Ca3Ce2ZrN6 [C2/m], at 300 K by r²SCAN -> a-axis lattice thermal conductivity 7.0 W m-1 K-1, κph ∥ b 6.4 W m-1 K-1, κL,c 5.5 W m-1 K-1
monoclinic SrMn₄O₈ [C2/m], at 300 kelvin by r²SCAN+U -> lattice thermal conductivity 11 W m-1 K-1, isotopically pure lattice thermal conductivity 11 W m-1 K-1, lattice contribution to the thermal conductivity with 100 nm grains 8.0 W m-1 K-1, lattice thermal diffusivity 5.0 mm²/s, isochoric heat capacity per unit volume 2.19 MJ/(m³ K), heat-capacity-weighted anharmonic phonon linewidth as a percentage of frequency 1.2
tetragonal ScSnNbO₆ [P4₂nm], at 300 kelvin by r²SCAN -> lattice thermal conductivity 12 W m-1 K-1, isotopically pure lattice thermal conductivity 12 W m-1 K-1, lattice contribution to the thermal conductivity with 100 nm grains 7.5 W m-1 K-1, lattice thermal diffusivity 4.6 mm²/s, isochoric heat capacity per unit volume 2.61 MJ/(m³ K), heat-capacity-weighted anharmonic phonon linewidth as a percentage of frequency 1.9
monoclinic NiPt₃Si₄ [P2₁/m], at 600 kelvin by r²SCAN (remark: metallic, and in good metals electrons carry most of the heat; by r2SCAN, their part is 32 W/(m K) at 300 K; the lattice part leaves out scattering by electrons, so may be too high) -> lattice thermal conductivity 2.1 W m-1 K-1, isotopically pure lattice thermal conductivity 2.1 W m-1 K-1, lattice contribution to the thermal conductivity with 100 nm grains 1.7 W m-1 K-1, lattice thermal diffusivity 0.74 mm²/s, isochoric heat capacity per unit volume 2.81 MJ/(m³ K), heat-capacity-weighted anharmonic phonon linewidth as a percentage of frequency 4.3